crystal; functional; remark; calculated E_g (without band tails) [eV]
glassy Se65.6Ge18S16.4; HSE; a learned potential made the glass; 2.553
glassy Se37.7Ge32Te20.3Ga10; HSE; a learned potential made the glass; 1.645
amorphous As46S54; r2SCAN+D3; a learned potential made the glass; 1.986
glassy Te62.2Se21.8Si10As6; HSE; a learned potential made the glass; 1.514
glassy Se67Ge26Si7; r2SCAN+D3; a learned potential made the glass; 1.798
glassy S32.5As27Se24.5Ga10Ge6; HSE; a learned potential made the glass; 2.379
amorphous As40Ge5Te49S6; HSE; a learned potential made the glass; 1.479
glassy Te81Sb10Si9; HSE; a learned potential made the glass; 1.187